Q: What does DFT-PBE give for tungsten mononitride in P63mc, No. 186?
A: The unit cell volume (Z = 2) is 47.45 Å³ and the volume per atom is 11.86 Å³.

Task: estimate the LAK result for AlZnPd2 in P4/mmm, No. 123.
Answer: unit cell volume 59.53 Å³ and number of formula units Z 1

Task: estimate the DFT (r2SCAN) result for Y3Ca2Ge3 in P63/mcm, No. 193.
Answer: unit cell volume 413.6 Å³ and number of atoms in the cell 16

Task: estimate the PBEsol+D3(BJ) result for NiAs-type BaO in P63/mmc.
Answer: volume of the conventional unit cell 78.16 Å³ and number of atoms in the cell 4

Task: estimate the vdW-DF3-opt1 result for PdLaBa2O6 in Fm-3m, No. 225.
Answer: volume of the unit cell (Z = 4) 621.2 Å³

Task: estimate the DFT (r2SCAN) result for Ba3Si6O9N4 in P3, No. 143.
Answer: volume of the conventional unit cell (Z = 1) 309.8 Å³

Q: What does DFT (r2SCAN) give for Be15Ni2Ti2 in R-3m, No. 166?
A: The unit cell volume (hexagonal axes) is 514.1 Å³, the number of formula units Z is 3 and the volume per atom is 9.020 Å³.

Task: estimate the DFT (r2SCAN) result for MgAgAl in Cmcm.
Answer: cell volume V 432.0 Å³, number of formula units Z 8 and volume per atom 18.00 Å³

Q: What does DFT (r2SCAN) give for CoPd9Au2 in P4/mmm?
A: The unit cell volume (Z = 1) is 181.6 Å³.

Task: estimate the PET-MAD-S 1.6 (machine-learned potential) result for VRhZn in P4/nmm.
Answer: volume of the conventional unit cell 80.93 Å³, number of formula units Z 2 and volume per atom 13.49 Å³

Task: estimate the DFT (LDA) result for Si5C4Ge in Cm, No. 8.
Answer: unit-cell volume 231.8 Å³ and number of formula units Z 2

Task: estimate the hybrid DFT (HSE06) result for PbNa2SiSe4 in I-42m, No. 121.
Answer: cell volume V 436.5 Å³ and number of formula units Z 2

Q: What does DFT-PBE give for cubic HfO2 in Fm-3m?
A: The unit cell volume (Z = 4) is 130.5 Å³.

Task: estimate the rev-vdW-DF2 result for Mg3PbO4 in I4mm.
Answer: unit-cell volume (Z = 2) 275.4 Å³

Q: What does LDA+U+SOC give for UAgLiF8 in I-4m2, No. 119?
A: The cell volume V (Z = 2) is 295.7 Å³ and the volume per atom is 13.44 Å³.

Task: estimate the DFT (r2SCAN) result for Ru2LiNa2P2 in I4/mmm, No. 139.
Answer: conventional cell volume (14 atoms) 267.5 Å³